Simulation summary

## scandium tungstate (Sc$_2$W$_3$O$_{12}$) (space group #60)
r2SCAN, harmonic, at constant volume results
molar heat capacity at constant volume at 298 K (harmonic, r²SCAN): 314 J/(mol K)